DFT results

MgCd6ZnS8 in P-42m / PBEsol / cell volume: 379.8 Å³ / number of formula units Z: 1
CdPbTe$_2$ in P3m1, no. 156 / PET-OMAD-S (machine-learned potential) / unit-cell volume (4 atoms): 158.7 Å³
Cu$_4$SiPS$_4$ in I$\bar{4}$, no. 82 / r²SCAN / cell volume (20 atoms): 348.0 Å³
HfV$_2$SiC$_4$ in P3m1, no. 156 / SevenNet-l3i5 (machine-learned potential) (remark: doubtful: it relaxed to a cell whose proportions differ from the given one's by over 8%) / unit cell volume (8 atoms): 99.09 Å³ / volume per atom: 12.39 Å³